Calculated properties

r²SCAN predicts that Zn4P6N12Te (I-43m, #217) has a highest polar longitudinal frequency of 1142 cm-1. r2SCAN+rVV10 predicts that Cu2MgSiTe4 (I-42m) (at 600 K) has a frequency below which heat is carried in 100 nm grains (50%) of 39 cm-1 and a frequency below which heat is carried in 100 nm grains (90%) of 91 cm-1. r²SCAN gives ordered Mg0.25Zn0.75Se (P-43m, #215) a highest mode slope of 7.6 cm-1/GPa, a highest mode Gruneisen parameter of 1.53, a least Gruneisen parameter of modes from 50 cm-1 of -1.4 and a bulk modulus of 61 GPa. r2SCAN+SOC gives electrons in Hf7ZrO16 (I-4m2) a Seebeck coefficient at 600 K (doping 1e+18 per cm³) of -700 μV/K, a Seebeck coefficient at 600 K (doping 1e+19 per cm³) of -502 μV/K, a Seebeck coefficient at 600 K (doping 1e+20 per cm³) of -308 μV/K and a Seebeck coefficient at 600 K (doping 1e+21 per cm³) of -131 μV/K. r²SCAN gives ordered Ge0.75Si0.25O2 (R-3, #148) a calculated band gap of 2.5 eV. r²SCAN predicts that Ni5Al2Ge (I4/mmm) has a volume of 11 Å³ per atom. r²SCAN predicts that RuSbP (Pmn2_1, #31) has an energy above hull of 61 meV/atom, a cohesive energy of 4.50 eV/atom, a density of 7.84 g/cm³ and a formation energy with spin-orbit coupling of -0.425 eV/atom. r²SCAN gives CuCoS4 (P2/m, #10) a volume of 15 Å³ per atom. r2SCAN+rVV10 predicts that the TiSi2(021) (Cmcm)/HfO2(110) (Fm-3m) interface has a shortest distance across of 1.70 Å and an interface dipole of 2.32 eV. LDA predicts that Hg5ZnSe2Te4 (P3m1) has a volume of 31 Å³ per atom. r²SCAN gives Ba2Au2SnP (P-6m2) a permittivity at 633 nm (ε1) of 1.1 and a permittivity at 633 nm (ε2) of 11. PBEsol gives InAl4As4Sb (R3m, #160) a volume of 25 Å³ per atom.